Cu2MgSiTeSe3 [Cm], Al on Mg's site by r2SCAN with HSE06 band edges => emission FWHM at 300 K for hole capture in charge state 0 0.25 eV
orthorhombic Rb₂Te₃ [Pnma, no. 62], Te-site F, 4c lattice site at (0.24, 0.25, 0.78) in reduced coordinates by r2SCAN+rVV10 with HSE06 band edges => photoluminescence linewidth at 300 K for recombination of a conduction-band electron with the defect in charge state 0 0.32 eV
cubic Sc₃YO₆ [Ia3̄, no. 206], native Sc interstitial by HSE => emission FWHM at 300 K for hole capture in charge state +2 0.56 eV
triclinic GaPSeS₃ [P1, no. 1], vacant Se site by r2SCAN with HSE06 band edges => emission FWHM at 300 K for hole capture in charge state -1 0.48 eV